Simulation summary

According to DFT (r2SCAN), rhombohedral CaPd4ZnSn2 (R-3m, no. 166) has a CIELAB lightness of 76, an a* (CIELAB colour) of 12, a CIELAB b* of 11 and a chroma (C*ab) of 16.

At the DFT (r2SCAN) level, orthorhombic Ca3Zn8In3 (Immm, no. 71) shows a CIELAB lightness of 88, an a* (CIELAB colour) of -2, a CIELAB b* of 2 and a chroma (C*ab) of 3.